First-principles data

With SCAN, we obtain for 3R-copper indium oxide a conventional cell volume (hexagonal axes) of 164.1 Å³ and a number of atoms in the cell of 12.
Calculations on GaZn2Ti3 (space group Cmmm, No. 65) with r²SCAN yield a volume of the conventional unit cell of 185.5 Å³ and a number of formula units Z of 2.
With DFT-LDA, we obtain for Zn3InAlS6 (space group R3m) a volume of the unit cell (hexagonal axes, 33 atoms) of 641.3 Å³ and a volume per atom of 19.43 Å³.
With SevenNet-l3i5 (machine-learned potential), we obtain for SnTaS2Te2 (space group Imm2, No. 44) (remark: doubtful: it relaxed to a cell whose proportions differ from the given one's by over 8%) a unit cell volume (24 atoms) of 810.8 Å³.
Calculations on SnLa6PbRb2Te6 (space group Fm-3m, No. 225) with r2SCAN+rVV10 yield a unit cell volume of 2323 Å³ and a number of atoms in the cell of 64.
With r2SCAN+rVV10, we obtain for VTi4Te8 (space group R-3m, No. 166) a unit-cell volume (hexagonal axes) of 1035 Å³ and a number of formula units Z of 3.
With GGA-PBEsol, we obtain for aluminum antimonide (space group F-43m, No. 216) a cell volume V (8 atoms) of 234.8 Å³.
With HSE, we obtain for samarium pyrogermanate (space group C2/m, No. 12) a volume of the conventional unit cell of 326.3 Å³ and a number of formula units Z of 2.
With MACE-MPA-0 (machine-learned potential), we obtain for Ti2ZrPb3O9 (space group P4mm, No. 99) a unit-cell volume (15 atoms) of 221.1 Å³ and a volume per atom of 14.74 Å³.
Calculations on Th2Se5 (space group Pbcn, No. 60) with optB88-vdW yield a cell volume of 696.6 Å³, a number of atoms in the cell of 28 and a volume per atom of 24.88 Å³.
Calculations on AlGaIn2P4 (space group Pmm2, No. 25) with PET-OMAD-S (machine-learned potential) yield a unit cell volume of 181.7 Å³, a number of atoms in the cell of 8 and a volume per atom of 22.72 Å³.
Calculations on AlIn6P7 (space group I-4m2, No. 119) with PET-OMAD-S (machine-learned potential) yield a conventional cell volume of 689.2 Å³ and a number of atoms in the cell of 28.